First-principles data

Compound	Symmetry	Theory	Splitting of the top two valence bands [eV]
KAgSe	P63/mmc	r2SCAN+rVV10	0.00
strontium aluminum sulfide SrAl₂S₄	Fddd	r²SCAN	0.00
Ba₃O₂Cl₂	C2/m	r2SCAN+rVV10	0.53
CaTaO₂N	I4/mcm	r²SCAN	0.40
B4C	Cm	r²SCAN	1.15
rubidium strontium chromium oxide Rb₂SrCr₂O₈	R3̄m	r²SCAN	0.01
Nd(SO₄)(OH)	P2₁/c	r²SCAN	0.00
lithium samarium dysprosium sulfide Li₃Sm₂DyS₆	C2/m	r²SCAN	0.11